- Ti0.487Zr0.513S2 (P-3m1), random alloy: HSE06 gaps to the conduction edge at other points (near k = (0, 0.35, 0.33)) 1.35 eV